monoclinic Pb2Hg2AsP2Sb in C2, No. 5 was studied in HSE, where its unit-cell volume equals 476.1 Å³ and its number of formula units Z equals 2.
Within r²SCAN, orthorhombic CoMnAs in Pnma, No. 62 is found to have a cell volume V (Z = 4) of 159.4 Å³.
trigonal Al2In in P-3m1, No. 164 was studied in WC, where its unit cell volume equals 59.32 Å³ and its number of atoms in the cell equals 3.
Within DFT-LDA, rhombohedral InYSe2 in R-3m, No. 166 is found to have a unit-cell volume (hexagonal axes) of 314.4 Å³ and a number of formula units Z of 3.
tetragonal InRh2Zr2 in P4/mbm, No. 127 was studied in GGA-PBEsol, where its cell volume equals 182.6 Å³, its number of formula units Z equals 2 and its volume per atom equals 18.26 Å³.
orthorhombic TiK2O3 in Cmcm, No. 63 was studied in HSE, where its unit cell volume (Z = 4) equals 383.5 Å³ and its volume per atom equals 15.98 Å³.
Within GGA-PBEsol, InGaN2 in Cm is found to have a unit cell volume of 213.2 Å³ and a number of atoms in the cell of 16.
Co2GaAl in P4/mmm was studied in r²SCAN, where its unit cell volume equals 46.00 Å³ and its number of formula units Z equals 1.
Within r²SCAN, Chevrel phase Mo6CaS8 is found to have a volume of the conventional unit cell (hexagonal axes) of 838.8 Å³ and a number of formula units Z of 3.
Within r²SCAN, Ti3VRu2Si4 in Amm2 is found to have a unit-cell volume (Z = 2) of 286.9 Å³.
orthorhombic Ta2TiSi6 in C222, No. 21 was studied in PET-MAD-S 1.6 (machine-learned potential), where its volume of the unit cell (Z = 2) equals 253.8 Å³ and its volume per atom equals 14.10 Å³.
Within r2SCAN+D3(BJ), Y3BiSe4F4 in P3m1 is found to have a volume of the unit cell (12 atoms) of 229.0 Å³.
Within SevenNet-0 (machine-learned potential), cubic PbCo2Mn in Fm-3m, No. 225 is found to have a volume of the conventional unit cell of 227.9 Å³ and a number of atoms in the cell of 16.
orthorhombic Ag3KF6 in Cmmm, No. 65 was studied in r²SCAN, where its unit cell volume equals 327.8 Å³ and its number of atoms in the cell equals 20.
Within HSE, orthorhombic NiCo5Sc2B4 in Cmmm, No. 65 is found to have a cell volume (Z = 2) of 238.9 Å³.
Within r²SCAN, Hf2Co5B4 in Fmmm is found to have a conventional cell volume (Z = 4) of 452.3 Å³ and a volume per atom of 10.28 Å³.
Within r2SCAN+rVV10, tetragonal Au2MgS2 in I-42d, No. 122 is found to have a unit-cell volume of 451.2 Å³ and a number of atoms in the cell of 20.
Within GGA-PBEsol, monoclinic ZrHfCo4Si4 in C2/m, No. 12 is found to have a unit-cell volume (20 atoms) of 261.2 Å³.
Within r²SCAN, orthorhombic YSb3S6 in Pmn2_1, No. 31 is found to have a unit-cell volume of 500.2 Å³ and a number of atoms in the cell of 20.
orthorhombic TiBaOF4 in Pbcm, No. 57 was studied in r²SCAN, where its conventional cell volume equals 391.4 Å³, its number of atoms in the cell equals 28 and its volume per atom equals 13.98 Å³.
NiCoMnMo4B7N7S8Cl6 in P-3 was studied in r2SCAN+rVV10, where its unit cell volume (70 atoms) equals 1124 Å³.
tetragonal NaF in I4/mmm, No. 139 was studied in vdW-DF2, where its unit cell volume (Z = 4) equals 128.7 Å³.
LaTaO4 in C2/c was studied in r²SCAN, where its volume of the conventional unit cell equals 331.7 Å³ and its number of atoms in the cell equals 24.
Within r²SCAN, Sc3Ga3Al in C2/m is found to have a volume of the unit cell (Z = 4) of 535.4 Å³.